DFT results

Compound	Space group	Theory	Remark	Result
K₂U(PO₄)₂	P3̄	r2SCAN+U	-	unit cell volume (13 atoms) 221.5 Å³
PbRe₂O₆	P4/mmm	DFT (r2SCAN)	-	unit cell volume 116.0 Å³; number of formula units Z 1
Ga₂Al₂N₃As	Cmm2	hybrid DFT (HSE06)	-	unit cell volume (Z = 2) 214.1 Å³; volume per atom 13.38 Å³
LaMnCo	Imma	PET-OMat-S (machine-learned potential)	-	unit cell volume (12 atoms) 210.3 Å³; volume per atom 17.53 Å³
ordered GaP₀.₄As₀.₆	R3m	DFT (PBEsol)	-	unit cell volume (hexagonal axes) 648.2 Å³; number of atoms in the cell 30
tetragonal ZrO₂	-	rigid-ion Morse (force field)	doubtful	unit cell volume (Z = 2) 66.03 Å³
Ni6CSn2	P-62m	MACE-MPA-0 (machine-learned potential)	-	unit cell volume 111.9 Å³; number of formula units Z 1; volume per atom 12.44 Å³
TaRu₂Cu	I4̄m2	DFT (LDA)	-	unit cell volume 108.7 Å³; number of formula units Z 2
GdNiRh	Imma	DFT (r2SCAN)	-	unit cell volume 197.6 Å³; number of atoms in the cell 12; volume per atom 16.47 Å³
Cd₄Te₂SeS	I4̄2m	r2SCAN+rVV10	-	unit cell volume 487.2 Å³; number of formula units Z 2; volume per atom 30.45 Å³
TiO2	P63/mmc	PET-OMAD-S (machine-learned potential)	-	unit cell volume 289.1 Å³; number of formula units Z 4
ZrTiMo₂Si₄	Pmm2	PET-OMat-S (machine-learned potential)	-	unit cell volume 125.7 Å³; number of formula units Z 1; volume per atom 15.72 Å³